Simulation summary

RuLaAsF [P4/nmm]; DFT-r2SCAN; absorption of a small sphere in water (400 to 700 nm): 16 μm²/μm³; absorption of a small sphere in water (700 to 1350 nm): 3.4 μm²/μm³
Sr-Ni-Al compound SrNi<sub>6</sub>Al<sub>12</sub> [R-3m]; DFT-r2SCAN; absorption of a small sphere in water (400 to 700 nm): 12 μm²/μm³; absorption of a small sphere in water (700 to 1350 nm): 3.9 μm²/μm³
Nb-W compound Nb<sub>2</sub>W<sub>5</sub> [R-3m]; DFT-r2SCAN; absorption of a small sphere in water (400 to 700 nm): 12 μm²/μm³; absorption of a small sphere in water (700 to 1350 nm): 4.1 μm²/μm³
AgRh<sub>5</sub>S<sub>8</sub> (silver rhodium sulfide) [F-43m]; DFT-r2SCAN; absorption of a small sphere in water (400 to 700 nm): 13 μm²/μm³; absorption of a small sphere in water (700 to 1350 nm): 5.9 μm²/μm³
DyCuSb<sub>2</sub> (dysprosium copper antimonide) [P4/nmm]; DFT-r2SCAN; absorption of a small sphere in water (400 to 700 nm): 13 μm²/μm³; absorption of a small sphere in water (700 to 1350 nm): 6.0 μm²/μm³
InTiSe<sub>2</sub> (indium titanium selenide) [P-6m2]; DFT-r2SCAN; absorption of a small sphere in water (400 to 700 nm): 20 μm²/μm³; absorption of a small sphere in water (700 to 1350 nm): 8.9 μm²/μm³
Sn<sub>3</sub>P<sub>4</sub> (tin phosphide) [R-3m]; r2SCAN+rVV10; absorption of a small sphere in water (400 to 700 nm): 10 μm²/μm³; absorption of a small sphere in water (700 to 1350 nm): 4.3 μm²/μm³
Sc-In-Ga compound ScInGa<sub>2</sub> [P4/mmm]; DFT-r2SCAN; absorption of a small sphere in water (400 to 700 nm): 12 μm²/μm³; absorption of a small sphere in water (700 to 1350 nm): 3.6 μm²/μm³
TiNi<sub>12</sub>Si<sub>3</sub> (titanium nickel silicide) [P4/mmm]; DFT-r2SCAN; absorption of a small sphere in water (400 to 700 nm): 13 μm²/μm³; absorption of a small sphere in water (700 to 1350 nm): 2.4 μm²/μm³
La<sub>2</sub>MgSb<sub>2</sub> (lanthanum magnesium antimonide) [P4/mbm]; r2SCAN+rVV10; absorption of a small sphere in water (400 to 700 nm): 13 μm²/μm³; absorption of a small sphere in water (700 to 1350 nm): 3.4 μm²/μm³
Sc<sub>3</sub>Hf<sub>4</sub>ZrN<sub>8</sub> (scandium hafnium zirconium nitride) [R-3m]; DFT-r2SCAN; absorption of a small sphere in water (400 to 700 nm): 55 μm²/μm³; absorption of a small sphere in water (700 to 1350 nm): 1.2 μm²/μm³
BaPdAg2In [Imm2]; DFT-r2SCAN; absorption of a small sphere in water (400 to 700 nm): 29 μm²/μm³; absorption of a small sphere in water (700 to 1350 nm): 5.3 μm²/μm³
Ba-Rh-Pt compound Ba<sub>8</sub>RhPt<sub>3</sub> [R-3m]; r2SCAN+rVV10; absorption of a small sphere in water (400 to 700 nm): 27 μm²/μm³; absorption of a small sphere in water (700 to 1350 nm): 12 μm²/μm³
CaAgGe (calcium silver germanide) [Imm2]; DFT-r2SCAN; absorption of a small sphere in water (400 to 700 nm): 9.9 μm²/μm³; absorption of a small sphere in water (700 to 1350 nm): 4.1 μm²/μm³
HfTiNb<sub>2</sub>C<sub>4</sub> (hafnium titanium niobium carbide) [P2/m]; DFT-r2SCAN; absorption of a small sphere in water (400 to 700 nm): 11 μm²/μm³; absorption of a small sphere in water (700 to 1350 nm): 12 μm²/μm³
V-W-Al compound V<sub>4</sub>W<sub>2</sub>Al<sub>3</sub> [P-1]; DFT-r2SCAN; absorption of a small sphere in water (400 to 700 nm): 11 μm²/μm³; absorption of a small sphere in water (700 to 1350 nm): 4.5 μm²/μm³